DFT-r2SCAN run on tetragonal NiCoCaGe2 (#119) finished: shear elastic modulus = 57.6 GPa, modulus of elasticity in tension = 144 GPa, Poisson's ratio ν = 0.25, mass per unit volume = 6.15 g/cm3, bulk modulus B = 94.5 GPa, universal anisotropy index (5G_V/G_R + K_V/K_R − 6) = 0.16
DFT-r2SCAN run on orthorhombic In3Zn3Hf2 (#47) finished: shear elastic modulus = 61.6 GPa, modulus of elasticity in tension = 154 GPa, Poisson's ratio ν = 0.25, mass per unit volume = 9.96 g/cm3, bulk modulus B = 102 GPa, universal anisotropy index (5G_V/G_R + K_V/K_R − 6) = 0.02
DFT-r2SCAN run on tetragonal Ag2Pt5Fe (#139) finished: shear elastic modulus = 67.6 GPa, modulus of elasticity in tension = 182 GPa, Poisson's ratio ν = 0.35, mass per unit volume = 16.8 g/cm3, bulk modulus B = 198 GPa, universal anisotropy index (5G_V/G_R + K_V/K_R − 6) = 0.45
DFT-r2SCAN run on trigonal indium tellurate (In2TeO6) (#150) finished: shear elastic modulus = 68 GPa, modulus of elasticity in tension = 180 GPa
DFT-r2SCAN run on orthorhombic Al4NiCoY2 (#38) finished: shear elastic modulus = 57.2 GPa, modulus of elasticity in tension = 143 GPa, Poisson's ratio ν = 0.25, mass per unit volume = 4.73 g/cm3, bulk modulus B = 95.1 GPa, universal anisotropy index (5G_V/G_R + K_V/K_R − 6) = 0.62
r²SCAN+rVV10 run on orthorhombic Sr2OTe (#63) finished: shear elastic modulus = 23.7 GPa, modulus of elasticity in tension = 60.6 GPa, Poisson's ratio ν = 0.28, mass per unit volume = 4.72 g/cm3, bulk modulus B = 44.6 GPa, universal anisotropy index (5G_V/G_R + K_V/K_R − 6) = 0.95
DFT-r2SCAN run on La5Ni2Al3 (Cmcm) finished: shear elastic modulus = 20.8 GPa, modulus of elasticity in tension = 55.2 GPa, Poisson's ratio ν = 0.32, mass per unit volume = 5.78 g/cm3, bulk modulus B = 52.3 GPa, universal anisotropy index (5G_V/G_R + K_V/K_R − 6) = 1.6
DFT-r2SCAN run on tetragonal Pd4Ca2Ge3As (#115) finished: shear elastic modulus = 17.3 GPa, modulus of elasticity in tension = 48.9 GPa, Poisson's ratio ν = 0.42, mass per unit volume = 6.98 g/cm3, bulk modulus B = 95.9 GPa, universal anisotropy index (5G_V/G_R + K_V/K_R − 6) = 0.36
DFT-r2SCAN run on orthorhombic Mg2TeS4 (#43) finished: shear elastic modulus = 20.1 GPa, modulus of elasticity in tension = 52.7 GPa, Poisson's ratio ν = 0.31, mass per unit volume = 3.35 g/cm3, bulk modulus B = 43.4 GPa, universal anisotropy index (5G_V/G_R + K_V/K_R − 6) = 0.77
r²SCAN+rVV10 run on cubic MgCa3Se4 (#221) finished: shear elastic modulus = 38 GPa, modulus of elasticity in tension = 94 GPa
DFT-r2SCAN run on rhombohedral IrRh2MgO6 (#146) finished: shear elastic modulus = 90.2 GPa, modulus of elasticity in tension = 238 GPa, Poisson's ratio ν = 0.32, mass per unit volume = 8.17 g/cm3, bulk modulus B = 217 GPa, universal anisotropy index (5G_V/G_R + K_V/K_R − 6) = 0.70
r²SCAN+U run on tetragonal MoCrAlO6 (#102) finished: shear elastic modulus = 121 GPa, modulus of elasticity in tension = 309 GPa
DFT-r2SCAN run on TiB (Pnma) finished: shear elastic modulus = 202 GPa, modulus of elasticity in tension = 462 GPa; vs experimental value: Young's modulus = 467 GPa
DFT-r2SCAN run on tetragonal Mg3Sc5 (#123) finished: shear elastic modulus = 29.6 GPa, modulus of elasticity in tension = 74.5 GPa, Poisson's ratio ν = 0.26, mass per unit volume = 2.58 g/cm3, bulk modulus B = 51.4 GPa, universal anisotropy index (5G_V/G_R + K_V/K_R − 6) = 3.9
DFT-PBEsol run on orthorhombic GaFe4Mn (#65) finished: shear elastic modulus = 111 GPa, modulus of elasticity in tension = 281 GPa
r²SCAN+rVV10 run on orthorhombic BrOF8As (#33) finished: shear elastic modulus = 6 GPa, modulus of elasticity in tension = 15 GPa
DFT-r2SCAN run on orthorhombic Ga3V3Ti2ScC3 (#36) finished: shear elastic modulus = 112 GPa, modulus of elasticity in tension = 270 GPa
DFT-r2SCAN run on rhombohedral Cu4EuAs2 (#166) finished: shear elastic modulus = 23.2 GPa, modulus of elasticity in tension = 64.3 GPa, Poisson's ratio ν = 0.38, mass per unit volume = 8.14 g/cm3, bulk modulus B = 89.8 GPa, universal anisotropy index (5G_V/G_R + K_V/K_R − 6) = 44
DFT-r2SCAN run on orthorhombic Hf3YN4 (#65) finished: shear elastic modulus = 171 GPa, modulus of elasticity in tension = 418 GPa
DFT-r2SCAN run on tetragonal silicon phosphide (SiP) (#84) finished: shear elastic modulus = 26 GPa, modulus of elasticity in tension = 62 GPa
DFT-r2SCAN run on Dion–Jacobson Nb3Ba2CsO10 finished: shear elastic modulus = 50.7 GPa, modulus of elasticity in tension = 129 GPa, Poisson's ratio ν = 0.27, mass per unit volume = 5.63 g/cm3, bulk modulus B = 82.5 GPa, universal anisotropy index (5G_V/G_R + K_V/K_R − 6) = 2.1
DFT-r2SCAN run on tetragonal Mn2CrV (#123) finished: shear elastic modulus = 85.1 GPa, modulus of elasticity in tension = 197 GPa, Poisson's ratio ν = 0.16, mass per unit volume = 6.39 g/cm3, bulk modulus B = 95.5 GPa, universal anisotropy index (5G_V/G_R + K_V/K_R − 6) = 0.01
r²SCAN+rVV10 run on SnO (P213) finished: shear elastic modulus = 22 GPa, modulus of elasticity in tension = 57 GPa
DFT-r2SCAN run on orthorhombic PtMg4La (#51) finished: shear elastic modulus = 25.2 GPa, modulus of elasticity in tension = 65.0 GPa, Poisson's ratio ν = 0.29, mass per unit volume = 5.05 g/cm3, bulk modulus B = 51.4 GPa, universal anisotropy index (5G_V/G_R + K_V/K_R − 6) = 1.3